Calculated properties

DFT (r2SCAN) gives AuPt5Fe4 in P4/mmm a calculated band-gap energy of 0.00 eV.
hybrid DFT (HSE06) predicts that Be2PN3 in Cmc2_1 has a calculated band-gap energy of 6.32 eV.
hybrid DFT (HSE06) predicts that NaBCl4 in I-42m has a calculated band-gap energy of 6.75 eV.
DFT (r2SCAN) predicts that ScBiO4 in P4/m has a calculated band-gap energy of 1.48 eV.
r2SCAN50+SOC predicts that Pd2La2O5 in P4_2/m (+1.5% shear, axes [001] and [110]) has a calculated band-gap energy of 6.59 eV.
DSH predicts that ScCs2I5 in P4/mmm (ε_[001] = +0.75%, uniaxial) has a calculated band-gap energy of 4.65 eV.
hybrid DFT (HSE06) predicts that CoAu2AgIn in P3m1 has a calculated band-gap energy of 0.00 eV.
r2SCAN+rVV10 predicts that In2NaKBr6 in R3 has a calculated band-gap energy of 1.77 eV.